We ran DFT-r2SCAN on Cu₂NiSbS₄ (I4̄2m) and found that its paramagnetic Curie temperature θp is -86 K.

We ran r²SCAN+U on MnAs2O7 (P21) (remark: Some of its fitted couplings may be false, so none of these values can be relied on) and found that its paramagnetic Curie temperature θp is -5.0 K.

When the lanthanum iron iridium germanide LaFeIrGe₂ (I4̄m2) is calculated with DFT-r2SCAN, the paramagnetic Curie temperature θp is -448 K.

We ran DFT-r2SCAN on the barium manganese ruthenium oxide Ba₃Mn₂RuO₉ (R3m) and found that its paramagnetic Curie temperature θp is -394 K.